Calculated properties

ordered W0.5Mo0.5N (P3m1, #156) by vdW-DF-cx => electronic DOS in a window of about ±0.2 eV centered on the Fermi energy 0.649 states/eV per atom, mean Fermi speed 3.687 10⁵ m/s
Nb2HfCN2 (I4/mmm, #139) by RPBE => electronic DOS in a window of about ±0.2 eV centered on the Fermi energy 0.426 states/eV per atom
white tin (tin), +2% biaxial strain parallel to (001), zero out-of-plane strain by GGA-PBE => electronic DOS in a window of about ±0.2 eV centered on the Fermi energy 0.492 states/eV per atom, mean Fermi speed 12.55 10⁵ m/s
Mo2CGe (P-6m2, #187) by LDA => electronic DOS in a window of about ±0.2 eV centered on the Fermi energy 0.401 states/eV per atom, mean Fermi speed 4.491 10⁵ m/s